Simulation summary

When holes in AsSeS (space group C2/m) is calculated with r2SCAN + spin-orbit coupling (remark: The undoped crystal's own electrons and holes change the coefficient by 10 μV/K or more up to 10¹⁹ per cm³ at 600 K and up to 10²⁰ at 900 K, and the second set's often at heavier doping and lower temperature too. Those values, of which some even have their sign reversed, hang on the gap, and on giving electrons and holes the same relaxation time. r2SCAN usually makes a gap too narrow. HSE06 gives these bands a gap of 0.69 eV), the absolute Seebeck coefficient S(T = 900 K) at doping level N = 1e+18 cm⁻³ is -19 μV K⁻¹, the absolute Seebeck coefficient S(T = 900 K) at doping level N = 1e+19 cm⁻³ is 48 μV K⁻¹, the absolute Seebeck coefficient S(T = 900 K) at doping level N = 1e+20 cm⁻³ is 310 μV K⁻¹ and the absolute Seebeck coefficient S(T = 900 K) at doping level N = 1e+21 cm⁻³ is 179 μV K⁻¹.
When La2NiGa6 (space group Fm-3m) is calculated with PBEsol+DMFT, the largest screened d-shell local moment in the paramagnetic phase is 0.033 Bohr magnetons, the maximum instantaneous local moment of a d shell is 1.000 Bohr magnetons and the mass enhancement factor is 1.054.